Mo4Be3S11 in #174 by r²SCAN+rVV10 => total spin moment 0.00 μB/formula unit
VScP2O8 in #12 by HSE06 (remark: other calculations of this phase find no net moment) => total spin moment 2.00 μB/formula unit